Within r2SCAN shifted to the HSE06 gap, Li4RhOsO6 in C2 is found to have a RI (λ = 589 nm, ⊥ ab plane) of 2.24, a refractive index for 589 nm light polarised parallel to the b-axis of 2.56 and a refractive index along the a axis at 589 nm of 2.57.

Within r2SCAN+rVV10, rhombohedral potassium tetrabromogallate in R3c is found to have a Vzz at the K nucleus of -0.95 ×10²¹ V/m², a quadrupole asymmetry parameter for potassium of 0.69, a K quadrupolar coupling constant CQ (absolute value) of 1.38 MHz, a highest nuclear quadrupole resonance frequency of potassium of 0.746 MHz, a Vzz at the Ga nucleus of -1.23 ×10²¹ V/m² and a quadrupole asymmetry parameter for gallium of 0.93.

Fe2NiSi in F-43m was studied in DFT-r2SCAN, where its √⟨u²⟩ per Cartesian component for Fe at 0 K equals 0.038 Å, its √⟨u²⟩ per Cartesian component for Ni at 0 K equals 0.040 Å and its √⟨u²⟩ per Cartesian component for Si at 0 K equals 0.047 Å.

tetragonal RbTlCu₂O₂ in P4̄m2 (temperature: 300, bands: hse06, carriers: holes, doping: 19) was studied in strained cells' levels (r2SCAN, without spin-orbit coupling), where its hole deformation potential equals 0.7 eV.

monoclinic K₂Pb₂TeS₂ in C2/m was studied in r2SCAN+rVV10, where its formation energy relative to the convex hull equals 134 meV per atom, its energy of cohesion equals 3.18 eV atom⁻¹, its crystallographic density Dx equals 4.63 g cm⁻³ and its formation energy E_f calculated with spin–orbit coupling (SOC) equals -0.748 eV atom⁻¹.

monoclinic PdSiSe₃ in C2/m (for T = 600 K) was studied in r2SCAN+rVV10, where its cubic anharmonic force as a percentage of the harmonic force at classical thermal displacements equals 23, its percent of heat-carrying phonon scattering due to four-phonon processes equals 22 and its 100 × κC/(κP + κC) equals 2.

triclinic C₇H₁₄N₂O₄ in P1̄ was studied in r2SCAN+rVV10, where its stiffness matrix element C24 equals -1.7 GPa, its stiffness matrix element C25 equals 0.5 GPa, its stiffness matrix element C26 equals 4.7 GPa, its stiffness matrix element C34 equals 1.2 GPa, its stiffness matrix element C35 equals 2.7 GPa and its stiffness matrix element C36 equals 3.1 GPa.

tetragonal K₅Na(S₂O₆)₂Cl₂ in P4/mnc was studied in DFT-r2SCAN, where its formation energy equals -1.85 eV atom⁻¹.

Within DFT-PBEsol, monoclinic ordered MnS₀.₈Se₀.₂ in Cm (remark: not the ground state) is found to have a lowest zone-center optical phonon frequency (negative if imaginary) of 54.44 cm⁻¹.

Ca2Cu4In3 in Cmce was studied in DFT-r2SCAN, where its CIELAB lightness L* equals 86, its CIE a* equals -2, its color parameter b* equals 10 and its C* equals 10.

Within DFT-r2SCAN, L12 Ni₃Pd in Pm3̄m is found to have a nickel site moment of 0.88 μB and a palladium site moment of 0.31 μB.

CdGeSe2 in P4/mmm was studied in DFT-PBEsol, where its bulk modulus B equals 69 GPa.

Ba6Nb2O11 in P1 was studied in r2SCAN shifted to the HSE06 gap, where its refractive index for 589 nm light polarised at an angle of 23° to the b-axis equals 2.02, its real part of the refractive index at 589 nm with the electric field 51° off the a axis equals 2.03 and its refractive index at 589 nm for light polarized nearly perpendicular to the ab plane equals 2.04.

orthorhombic La₄AuGeN in Cmcm was studied in DFT-r2SCAN, where its interband ε2 at 3 eV equals 10 and its interband ε2 at 5 eV equals 6.5.

In(101) on ZrO2(110) (polar orthorhombic hafnia structure) was studied in r2SCAN+rVV10 with HSE06 band edges, where its Schottky barrier Φn equals 1.76 eV.

Within DFT-r2SCAN, orthorhombic ordered Ba₀.₅Ca₂.₅Ag in Immm is found to have a formation energy relative to the convex hull of 71 meV per atom, an energy of cohesion of 2.38 eV atom⁻¹ and a crystallographic density Dx of 3.05 g cm⁻³.

monoclinic Co₂ZrTi₂Ge₄ in C2/m was studied in DFT-r2SCAN, where its crystallographic density Dx equals 7.294 g cm⁻³, its nearest-neighbor distance averaged over all atoms equals 2.417 Å, its lattice constant a equals 10.04 Å, its lattice parameter b equals 3.878 Å, its cell parameter along the c axis equals 7.464 Å and its ∠(a, c) of the conventional cell equals 111.1 deg.

Within DFT-r2SCAN, ThSi2-type yttrium disilicide in I4₁/amd is found to have a mean linear expansion coefficient α at 100 K of 10.3 10⁻⁶/K, a mean linear expansion coefficient α at 200 K of 14.6 10⁻⁶/K and a mean linear expansion coefficient α at 400 K of 16.7 10⁻⁶/K.

Within DFT-r2SCAN, monoclinic BaMg₉Ga₃ in C2/m is found to have a stiffness matrix element C44 of 38.6 GPa, a stiffness matrix element C55 of 22.1 GPa, a stiffness matrix element C66 of 24.0 GPa, a stiffness matrix element C15 of 0.3 GPa, a stiffness matrix element C25 of -3.8 GPa and a stiffness matrix element C35 of 3.5 GPa.

Within DFT-r2SCAN, the (111) surface of Ca3ZnO4 in P4/mmm (ending in half a plane of CaO over CaO and ZnO, from the bulk band edges) is found to have a surface ionisation energy of 4.25 eV.

Within DFT-r2SCAN, tetragonal CaCu₂Sn₂ in P4/nmm is found to have an atomic volume of 21.0 Å³/atom.

monoclinic MnAlB in C2/m was studied in DFT-r2SCAN, where its bulk modulus B equals 146 GPa.

As measured, Ne (fcc, Fm-3m) has a density of 1.51 g/cm³. Within HSE06+D3, Ne in Fm-3m (remark: doubtful: two programs disagree under rVV10) is found to have a crystallographic density Dx of 1.858 g cm⁻³, a nearest-neighbor distance averaged over all atoms of 2.944 Å, a lattice constant a of 4.163 Å and an average distance from the Ne site to its 12 nearest neighbors of 2.944 Å.

monoclinic Li₃Rh₂PuS₆ in C2/m was studied in DFT-r2SCAN, where its maximum local spin magnetic moment μ_spin within a sphere equals 4.55 μB.